Calculated properties

CaPtCdSn intermetallic [Amm2] (+3% biaxial strain in the (010) plane) was studied in DFT-PBEsol, where its maximum first-shell Sn–neighbour separation r$_{max}$ equals 3.529 angstrom and its strain perpendicular to the (010) plane equals -2.881 %.